[HSE06] Cu2HgSnTe2Se2 [C2]: calculated smallest direct gap = 0.37 eV, calculated electronic band gap Eg with SOC included = 0.24 eV
[r2SCAN] ScCo4Sn4Ge2 [I-42m]: Sc 3d PDOS per atom integrated over occupied states = 1.8, scandium 3d band centre (filled states only, Fermi level at zero) = -2.40 eV, Co 3d PDOS per atom integrated over occupied states = 8.1, cobalt 3d band centre (filled states only, Fermi level at zero) = -2.00 eV, Sn 5s PDOS per atom integrated over occupied states = 1.4, tin 5s band centre (filled states only, Fermi level at zero) = -7.93 eV
[r2SCAN+rVV10] SnPb2O4 [P1], biaxial ε∥ = +4.5%, (001) plane: a = 5.290 Å, b-axis length = 6.106 Å, lattice constant c = 8.037 Å, theoretical density = 7.694 g/cm3, average nearest-neighbor distance = 2.117 Å, minimum first-shell coordination distance d_min of Pb = 2.130 Å
[r2SCAN+SOC] TiNbVMo [F-43m]: magnetic anisotropy constant K = 0.052 MJ/m³, magnetocrystalline anisotropy energy = 0.021 meV per magnetic atom
[r2SCAN] CaAl2Se2S2 [Cccm], (011) slab: valence band maximum below the vacuum level = 6.75 eV
[PBEsol] cubic perovskite BaNbO3 [Pm-3m], Rb-for-Ba substitution, 1 out of 8: electronic density of states near the Fermi level (within about 0.4 eV) = 0.257 states/eV per atom
[r2SCAN] MgIr2Cu [C2/m]: ε2^inter(0.5 eV) = 40, ε2^inter(0.75 eV) = 33, ε2^inter(1 eV) = 35, ε2^inter(1.25 eV) = 31, ε2^inter(1.5 eV) = 30, ε2^inter(2 eV) = 26
[r2SCAN+SOC] BaBi2O4 [R-3m], hole transport: (PF/τ)_max (300 K) = 19 ×10¹⁰ W/(m K² s), (PF/τ)_max (600 K) = 36 ×10¹⁰ W/(m K² s), (PF/τ)_max (900 K) = 48 ×10¹⁰ W/(m K² s)